Calculated properties

perovskite NaSbO$_{3}$ by r²SCAN → total magnetic moment per formula unit 0.00 μB
RbPO$_{3}$ (P2$_{1}$/c, no. 14) by r²SCAN → total magnetic moment per formula unit 0.00 μB